{"compound": "intermetallic Ca2NdIn", "space_group": "No. 225", "method": "MACE-MPA-0 (machine-learned potential)", "unit-cell volume [Å³]": 499.5, "number of formula units Z": 4, "volume per atom [Å³]": 31.22}
{"compound": "SrAgBi2O6", "space_group": "Cmmm", "method": "PBEsol", "cell volume V [Å³]": 311.4, "number of formula units Z": 2, "volume per atom [Å³]": 15.57}
{"compound": "zinc beryllium oxide Zn3BeO4", "space_group": "No. 121", "method": "r2SCAN", "unit cell volume (Z = 2) [Å³]": 165.6, "volume per atom [Å³]": 10.35}
{"compound": "intermetallic Mn3Co5Ni2", "space_group": "No. 123", "method": "PET-OMat-S (machine-learned potential)", "remark": "not the ground state", "cell volume V [Å³]": 110.9, "number of atoms in the cell": 10}
{"compound": "B3 BeS", "method": "PET-MAD-S 1.6 (machine-learned potential)", "conventional cell volume [Å³]": 115.4, "number of formula units Z": 4}
{"compound": "aluminum gallium arsenide AlGaAs2", "space_group": "No. 123", "method": "GFN1-xTB (tight binding)", "unit-cell volume [Å³]": 71.77, "number of atoms in the cell": 4}
{"compound": "calcium lead titanium oxide CaPbTi2O6", "space_group": "No. 123", "method": "PBEsol", "volume of the unit cell [Å³]": 116.5, "number of atoms in the cell": 10}
{"compound": "intermetallic LiSc7Mg2", "space_group": "No. 187", "method": "PBE", "unit cell volume (10 atoms) [Å³]": 242.8}
{"compound": "lead zirconium titanium oxide Pb2ZrTiO6", "space_group": "No. 107", "method": "LAK", "conventional cell volume (20 atoms) [Å³]": 282.2}
{"compound": "SrPbNb2O8", "space_group": "C2/m", "method": "mBEEF", "unit cell volume [Å³]": 416.6, "number of atoms in the cell": 24}
{"compound": "intermetallic Ta2Pt2AlIn", "space_group": "No. 115", "method": "r2SCAN", "volume of the unit cell [Å³]": 115.1, "number of formula units Z": 1}
{"compound": "PuBN2", "space_group": "R-3c", "method": "r2SCAN", "unit cell volume (hexagonal axes) [Å³]": 858.2, "number of formula units Z": 18}